Calculated properties

formula	space group	method	remark	result
tetragonal Mg-Pd-Zn compound Mg3Pd4Zn4	I4/mmm	r2SCAN	-	conventional cell volume (22 atoms) 333.3 Å³
BaCoMnS4	I-4	r2SCAN	-	conventional cell volume (14 atoms) 312.2 Å³
rhombohedral In4AlN4As	R3m	PBEsol	-	conventional cell volume (hexagonal axes, 30 atoms) 492.8 Å³; volume per atom 16.43 Å³
orthorhombic Nb-Ga compound NbGa	Cmmm	WC	-	conventional cell volume 65.34 Å³; number of formula units Z 2
hexagonal lanthanum nickel iodide La2Ni2I	P-6m2	r2SCAN	-	conventional cell volume 130.6 Å³; number of atoms in the cell 5
trigonal Ca-Mg-Bi compound CaMg2Bi2	P-3m1	r²SCAN0	-	conventional cell volume 149.1 Å³; number of formula units Z 1; volume per atom 29.83 Å³
tetragonal La5Mn2Si2H10	I4/mmm	r2SCAN	-	conventional cell volume (38 atoms) 544.2 Å³; volume per atom 14.32 Å³
hexagonal WN2 (tungsten dinitride)	P63/mmc	PBEsol	-	conventional cell volume (6 atoms) 56.61 Å³
monoclinic TiGe2O6	C2/c	HSE06	-	conventional cell volume 463.7 Å³; number of atoms in the cell 36
tetragonal barium titanium tin oxide Ba2TiSnO6	P4/mmm	rigid-ion Morse (force field)	-	conventional cell volume (10 atoms) 134.4 Å³
monoclinic cesium rubidium potassium iodide CsRbK4I6	C2/m	r2SCAN	-	conventional cell volume (Z = 2) 1149 Å³
Si2S3O	C2	LDA	-	conventional cell volume (12 atoms) 231.4 Å³
trigonal yttrium copper zinc phosphide YCuZnP2	P3m1	r2SCAN	-	conventional cell volume (Z = 1) 88.55 Å³; volume per atom 17.71 Å³
orthorhombic calcium cadmium sulfide CaCd2S3	Cmmm	AM05	-	conventional cell volume (Z = 2) 285.3 Å³; volume per atom 23.77 Å³
monoclinic hafnium niobium carbide Hf2Nb4C5	C2	PBEsol	-	conventional cell volume 273.6 Å³; number of formula units Z 2; volume per atom 12.44 Å³
tetragonal yttrium iron silicide YFeSi	P4/nmm	r2SCAN	-	conventional cell volume (Z = 2) 109.7 Å³; volume per atom 18.28 Å³
orthorhombic Ba-Pd-Au compound Ba2Pd5Au5	Pmmm	r2SCAN	-	conventional cell volume 249.2 Å³; number of formula units Z 1
tetragonal hafnium indium nitride HfInN2	P4/mmm	r2SCAN	-	conventional cell volume (4 atoms) 49.67 Å³
rhombohedral chromium tungsten nitride CrWN2	R-3m	PET-OMat-S (machine-learned potential)	not the ground state	conventional cell volume (hexagonal axes, 12 atoms) 113.9 Å³
Ba2Mg3Zn	R-3m	r²SCAN+rVV10	-	conventional cell volume (hexagonal axes) 560.5 Å³; number of formula units Z 3
gamma-trigermanium tetranitride	-	r2SCAN	-	conventional cell volume 556.2 Å³; number of formula units Z 8
trigonal hafnium niobium aluminum carbide HfNb3Al2C2	P3m1	r2SCAN	-	conventional cell volume (8 atoms) 119.8 Å³
tetragonal Sc-Zr-Cu compound Sc4ZrCu	P4/mmm	r²SCAN+SOC	-	conventional cell volume (Z = 1) 132.8 Å³
Heusler Mn2VGa	Fm-3m	LAK	-	conventional cell volume 238.7 Å³; number of formula units Z 4